Calculated properties

Li7Pb2 (space group #164); r²SCAN; bulk modulus 26 GPa
TiSiO4 (space group #216), conduction electrons; HSE06 + spin-orbit coupling; Seebeck coefficient at 900 K (doping 1e+18 per cm³) -846 μV/K; Seebeck coefficient at 900 K (doping 1e+19 per cm³) -648 μV/K; Seebeck coefficient at 900 K (doping 1e+20 per cm³) -449 μV/K; Seebeck coefficient at 900 K (doping 1e+21 per cm³) -251 μV/K
TiPt (space group R-3m); LAK (remark: doubtful: it includes the strain energy of another functional's geometry); formation energy -0.58 eV per atom
Li4NiSb2O8 (space group #14); r2SCAN+U; free path beyond which half of the heat is carried at 300 K by the Boltzmann equation in r2SCAN+U 39.7 nm; share of the heat-carrying phonons' scattering that is by four-phonon collisions at 300 K by the Boltzmann equation in r2SCAN+U 5.0 %